Simulation summary

Within rev-vdW-DF2, Sn4SSe3 (#166) is found to have a conventional cell volume (hexagonal axes) of 664.0 Å³ and a number of atoms in the cell of 24.